tetragonal Ag1 F1 Sr1 Te1 in P4/nmm, No. 129
functional: DFT (r2SCAN)
energy above the hull (EAH): 0.0 meV per atom
cohesive energy of the solid: 4.11 eV per atom
calculated density: 6.24 g/cm3
ΔEf with SOC: -2.151 eV per atom

rhombohedral Bi1 O8 Rb1 Se2 in R-3, No. 148
functional: DFT (r2SCAN)
energy above the hull (EAH): 16 meV per atom
cohesive energy of the solid: 3.67 eV per atom
calculated density: 4.78 g/cm3
ΔEf with SOC: -1.056 eV per atom